Simulation summary

| compound | space group | theory | result |
|---|---|---|---|
| strontium tin lead silicide (Sr₂SnPbSi) | No. 6 | DFT (r2SCAN) | conventional cell volume 156.2 Å³; number of atoms in the cell 5 |
| tantalum niobium nitride (Ta₃Nb₄N₇) | No. 12 | PET-OMAD-S (machine-learned potential) | conventional cell volume (28 atoms) 294.3 Å³ |
| Ag2Al7 | P-31m | DFT (r2SCAN) | conventional cell volume 146.6 Å³; number of formula units Z 1; volume per atom 16.28 Å³ |
| Bi₄Se₂S | No. 166 | BEEF-vdW | conventional cell volume (hexagonal axes, 21 atoms) 674.8 Å³ |
| Co₂Al₉ intermetallic | No. 14 | DFT (r2SCAN) | conventional cell volume (Z = 2) 323.2 Å³; volume per atom 14.69 Å³ |
| CuPd5Se8 | F-43m | DFT (r2SCAN) | conventional cell volume 1159 Å³; number of formula units Z 4 |
| α-SnO | P4/nmm | PBE+D3(BJ) | conventional cell volume 69.25 Å³; number of formula units Z 2; volume per atom 17.31 Å³ |
| nickel iridium silicide (NiIrSi) | No. 62 | DFT (r2SCAN) | conventional cell volume (12 atoms) 144.7 Å³ |